La6Co5GeC5 (space group Pmmm)
functional: r2SCAN meta-GGA
unit cell volume (Z = 1): 316.5 Å³
volume per atom: 18.62 Å³